Simulation summary

crystal & symmetry & functional & remark & highest optical phonon frequency at Γ [cm⁻¹] \\
\hline
Hf5Ru4Co & P4/mmm & MACE-MPA-0 (machine-learned potential) & without LO-TO splitting & 204 \\